First-principles data

According to r²SCAN, LaNi2Sn (R-3m) (remark: doubtful) has a Drude plasma energy (along c) of 3.410 eV. At the GGA-PBEsol level, MgNi2In (P4/mmm) shows a Drude plasma energy (along c) of 6.452 eV, a resistivity times mean free path, ρλ (mean over directions) of 8.124 10⁻¹⁶ Ω m², a resistivity times mean free path, ρλ (in the basal plane) of 8.239 10⁻¹⁶ Ω m², a resistivity times mean free path, ρλ (along c) of 7.904 10⁻¹⁶ Ω m², an energy relative to the Fm-3m structure of 20.44 meV/atom and a Poisson's ratio (Hill average) of 0.340. At the r²SCAN level, InPtRh2 (I4/mmm) (remark: doubtful) shows a Drude plasma energy (along c) of 3.598 eV.